Formula	Symmetry	Method	Remark	Result
silicon monosulfide (SiS)	Cmc2<sub>1</sub>	r²SCAN+D4	-	unit cell volume 178.2 Å³; number of atoms in the cell 8; volume per atom 22.28 Å³
CsGdZnSe<sub>3</sub>	Cmcm	r²SCAN+rVV10	-	unit cell volume (Z = 4) 721.4 Å³
Hg4STe3	P3m1	PBEsol+U	-	unit cell volume 258.1 Å³; number of formula units Z 1
HfGeSiN<sub>4</sub>	Cc	PET-OMAD-S (machine-learned potential)	-	unit cell volume 319.1 Å³; number of formula units Z 4; volume per atom 11.40 Å³
Cd<sub>3</sub>PCl<sub>3</sub>	Pm	WC	-	unit cell volume 195.3 Å³; number of formula units Z 1; volume per atom 27.90 Å³
ordered Sc<sub>0.75</sub>Ga<sub>0.25</sub>N	Cmmm	r²SCAN+SOC	-	unit cell volume (16 atoms) 174.9 Å³
SnSb2	R-3m	rev-vdW-DF2	-	unit cell volume (hexagonal axes, Z = 6) 540.0 Å³
GaAlN<sub>2</sub>	P3m1	r²SCAN+rVV10	-	unit cell volume 43.36 Å³; number of formula units Z 1
Ti<sub>2</sub>N<sub>2</sub>O	Cmc2<sub>1</sub>	MACE-MPA-0 (machine-learned potential)	-	unit cell volume (Z = 4) 337.0 Å³
GeSi<sub>2</sub>O<sub>6</sub>	C2	SevenNet-l3i5 (machine-learned potential)	-	unit cell volume (18 atoms) 245.7 Å³
ordered Ti<sub>0.8</sub>Zr<sub>0.2</sub>	I4/m	HISS	-	unit cell volume (10 atoms) 185.1 Å³; volume per atom 18.51 Å³
AlB<sub>3</sub>N<sub>4</sub>	Cm	GFN1-xTB (tight binding)	doubtful: it relaxed to a cell whose proportions differ from the given one's by over 8%	unit cell volume 150.7 Å³; number of formula units Z 2
Zr<sub>4</sub>C<sub>3</sub>O	Pm-3m	GGA-PBEsol	-	unit cell volume 99.61 Å³; number of formula units Z 1
KAlSnO<sub>4</sub>	I-4	PBEsol+D3(BJ)	-	unit cell volume 235.9 Å³; number of formula units Z 2
Ca<sub>6</sub>Ag<sub>6</sub>SbAsP<sub>4</sub>	P-6	GGA-PBEsol	-	unit cell volume (18 atoms) 363.3 Å³; volume per atom 20.18 Å³
chalcopyrite CuBS<sub>2</sub>	-	r²SCAN+rVV10	-	unit cell volume (16 atoms) 223.0 Å³
ordered Cd<sub>0.5</sub>Hg<sub>0.5</sub>Se<sub>0.5</sub>Te<sub>0.5</sub>	R3m	PET-OMAD-S (machine-learned potential)	-	unit cell volume (hexagonal axes, 12 atoms) 376.5 Å³
TaTiSb	P4/nmm	r²SCAN	-	unit cell volume (6 atoms) 112.5 Å³
Cs2HF	R-3m	SevenNet-0+D3(BJ) (machine-learned potential)	-	unit cell volume (hexagonal axes, Z = 3) 366.4 Å³
Ta3Cr3N4	P4mm	GGA-PBE	doubtful	unit cell volume 106.8 Å³; number of formula units Z 1
TiTaFeCoAs<sub>2</sub>	Pmn2<sub>1</sub>	GGA-PBEsol	-	unit cell volume (Z = 2) 174.7 Å³
monoclinic GaAlO<sub>3</sub>	-	r²SCAN+rVV10	-	unit cell volume 195.4 Å³; number of atoms in the cell 20
LuNi<sub>4</sub>Sn	F-43m	r²SCAN	-	unit cell volume (24 atoms) 332.4 Å³
Pt4AuZn3	I4/mmm	GGA-PBEsol	-	unit cell volume (Z = 2) 233.1 Å³
CSi<sub>2</sub>	P-3m1	GGA-PBEsol	-	unit cell volume 76.21 Å³; number of formula units Z 2
Tm<sub>4</sub>LuOsTe<sub>4</sub>	P-1	r²SCAN+rVV10	-	unit cell volume 550.4 Å³; number of formula units Z 2
SnPbTi<sub>2</sub>O<sub>6</sub>	I4mm	WC	-	unit cell volume 259.3 Å³; number of formula units Z 2
Sn<sub>3</sub>Si<sub>2</sub>	R3m	PET-OMAD-S (machine-learned potential)	-	unit cell volume (hexagonal axes) 850.4 Å³; number of formula units Z 6
RuZn<sub>6</sub>	Fm-3m	vdW-DF-cx	-	unit cell volume (Z = 4) 412.8 Å³
ScZr<sub>4</sub>N	C2/c	r²SCAN	-	unit cell volume (24 atoms) 488.2 Å³
PdAlO<sub>2</sub>	P6<sub>3</sub>/mmc	AM05	-	unit cell volume 82.49 Å³; number of formula units Z 2; volume per atom 10.31 Å³
LaCrTeO<sub>6</sub>	P312	r²SCAN+U	-	unit cell volume 120.8 Å³; number of atoms in the cell 9; volume per atom 13.42 Å³